Compound  Space group  Theory  Result
NbVSb4  Cm  r2SCAN  unit cell volume 263.2 Å³; number of formula units Z 2; volume per atom 21.93 Å³
palladium tin selenide PdSnSe3  P21/m  r2SCAN+D3(BJ)  unit cell volume (Z = 2) 229.5 Å³
Li2CaZr2N4  R-3m  r2SCAN  cell volume V (hexagonal axes) 311.0 Å³; number of atoms in the cell 27; volume per atom 11.52 Å³
InAl6Sb7  R3m  r2SCAN  cell volume V (hexagonal axes) 1270 Å³; number of atoms in the cell 42